Simulation summary

Calculations on gurimite (Ba3V2O8) with r2SCANh yield a volume of the unit cell (hexagonal axes) of 616.2 Å³ and a number of formula units Z of 3. Calculations on Ba1 Cu1 Mg1 [#129] with DFT (PBEsol) yield a volume of the unit cell of 169.6 Å³, a number of formula units Z of 2 and a volume per atom of 28.27 Å³. Calculations on Lu2SnO [P4/nmm] with DFT (PBEsol) yield a volume of the unit cell of 160.6 Å³ and a number of formula units Z of 2. With DFT (PBE), we obtain for cubic AlP a volume of the unit cell of 166.9 Å³ and a number of atoms in the cell of 8. Calculations on B6 La1 [#221] with RPBE yield a volume of the unit cell (Z = 1) of 73.08 Å³. Calculations on Ag3 Hf1 K1 S4 [#215] with r2SCAN meta-GGA yield a volume of the unit cell of 245.7 Å³ and a number of atoms in the cell of 9. Calculations on Ge1 Sn1 [#119] with r2SCAN meta-GGA yield a volume of the unit cell of 92.35 Å³, a number of formula units Z of 2 and a volume per atom of 23.09 Å³. Calculations on Al1 Fr1 O2 [#227] with PET-MAD-S 1.6+D3(BJ) (machine-learned potential) yield a volume of the unit cell of 554.2 Å³, a number of atoms in the cell of 32 and a volume per atom of 17.32 Å³. Calculations on Ag2SnGeSi2P6 [P1] with r2SCAN meta-GGA yield a volume of the unit cell of 252.0 Å³ and a number of formula units Z of 1. Calculations on S5 Ta2 [#59] with DFT (PBEsol) yield a volume of the unit cell of 354.4 Å³ and a number of atoms in the cell of 14. Calculations on Fe2 O5 P1 [#15] with r2SCAN+U yield a volume of the unit cell (Z = 4) of 359.7 Å³. Calculations on Rh3 Ti1 [#59] with DFT (PBEsol) yield a volume of the unit cell (8 atoms) of 111.2 Å³. With DFT (PBEsol), we obtain for C1 Fe4 Sn1 Zr2 [#123] a volume of the unit cell (Z = 1) of 103.0 Å³. With PET-OMat-S (machine-learned potential), we obtain for Au6CdBi [Pmm2] a volume of the unit cell (Z = 1) of 159.1 Å³. With LAK, we obtain for Ge1 In2 Li2 Se6 [#9] a volume of the unit cell of 1219 Å³ and a number of atoms in the cell of 44. Calculations on NaCl-type LaP with DFT (PBEsol) yield a volume of the unit cell of 214.0 Å³ and a number of formula units Z of 4. Calculations on Hf2 Se1 Te1 [#74] with BEEF-vdW yield a volume of the unit cell of 398.5 Å³ and a number of formula units Z of 4. With PET-MAD-S 1.6 (machine-learned potential), we obtain for Ba2AlNbO6 [Fm-3m] a volume of the unit cell of 507.7 Å³ and a number of atoms in the cell of 40. Calculations on Fe1 Ga2 Mn1 [#139] with r2SCAN meta-GGA yield a volume of the unit cell of 107.6 Å³ and a number of atoms in the cell of 8. With r2SCAN meta-GGA, we obtain for Li1 O2 [#61] a volume of the unit cell of 225.6 Å³ and a number of atoms in the cell of 24. With RPBE, we obtain for Ni1 Si1 Ti1 [#189] a volume of the unit cell (Z = 3) of 122.3 Å³ and a volume per atom of 13.59 Å³. With r2SCAN meta-GGA, we obtain for Ir1 Si1 V1 [#216] a volume of the unit cell (12 atoms) of 186.4 Å³ and a volume per atom of 15.53 Å³. Calculations on Sc2Ag3Ge3 [Amm2] with r2SCAN meta-GGA yield a volume of the unit cell of 2914 Å³ and a number of atoms in the cell of 160. With MACE-MPA-0+D3(BJ) (machine-learned potential), we obtain for Ga8Se5S3 [P3m1] a volume of the unit cell of 379.3 Å³ and a number of atoms in the cell of 16. With r2SCAN+U+rVV10, we obtain for Cs3 I5 Mn1 [#140] a volume of the unit cell of 1667 Å³ and a number of atoms in the cell of 36. Calculations on Ba7 O48 Sb1 W16 [#1] with r2SCAN+U yield a volume of the unit cell (Z = 1) of 1127 Å³ and a volume per atom of 15.65 Å³. With PET-OMat-S (machine-learned potential), we obtain for As6 Nb5 Ta1 [#38] a volume of the unit cell of 427.2 Å³ and a number of atoms in the cell of 24. Calculations on Rh1 Ta1 [#221] with DFT (PBEsol) yield a volume of the unit cell (2 atoms) of 31.63 Å³. With MACE-MPA-0 (machine-learned potential), we obtain for Hf2Ti3N5 [I4/mmm] a volume of the unit cell (20 atoms) of 211.4 Å³. Calculations on B2 Fe2 Th1 [#139] with r2SCAN meta-GGA yield a volume of the unit cell of 130.2 Å³ and a number of atoms in the cell of 10. Calculations on Al1 Bi1 F4 Se2 [#2] with r2SCAN+rVV10 yield a volume of the unit cell of 297.0 Å³ and a number of formula units Z of 2. Calculations on Ir1 Pt8 [#139] with r2SCAN+SOC yield a volume of the unit cell of 273.4 Å³ and a number of atoms in the cell of 18.